Computed values

NaPbVO4 in P21/m was studied in r²SCAN+rVV10, where its electron effective mass for density of states calculations equals 3.3 m₀, its conduction band effective density of states Nc at room temperature equals 1.5e+20 cm^-3, its energy offset of the second conduction band from the first equals 0.08 eV, its effective mass of holes equals 1.9 m₀, its valence band DOS mass equals 3.4 m₀ and its NV (300 K) equals 1.5e+20 cm^-3.
Within r²SCAN+rVV10, La2ThSiTe3 in P212121 is found to have a shear modulus G of 36 GPa and an E of 91 GPa.
Within PBEsol+DMFT, Sn2MoSe2Te4 in P3m1 is found to have a largest local d moment surviving at long times in the paramagnet of 0.016 Bohr magnetons, a highest instantaneous on-site magnetic moment of the d electrons of 1.839 Bohr magnetons and a quasiparticle mass enhancement of 1.015.
BeCN2 in I-42d was studied in DFT (r2SCAN) (remark: signs depend on the cell's orientation), where its SHG coefficient d14 equals 0.21 pm/V.